Calculated properties

| Compound | Space group | Functional | Lowest zone-center optical phonon frequency (negative if imaginary) [1/cm] | Mean linear thermal expansivity at 300 K [ppm/°C] | Grüneisen γ(300 K) | Heat capacity at constant pressure (300 K) [J/(mol K)] | Entropy at 298.15 K [J/(mol K)] |
|---|---|---|---|---|---|---|---|
| L21 HfNi2Sn | - | GGA-PBEsol | 118.0 | 12.82 | 2.429 | 100.36 | 156.92 |
| InGa2AlP4 | I-42m | PET-OMAD-S (machine-learned potential) | 79.11 | 4.076 | 0.546 | 175.28 | 220.64 |
| cubic Li3Bi | - | GGA-PBEsol | 167.9 | 32.87 | 1.474 | 92.96 | 119.80 |
| Heusler TiNi2Ga | Fm-3m | PET-OMAD-S (machine-learned potential) | 120.0 | 14.39 | 2.307 | 96.56 | 132.16 |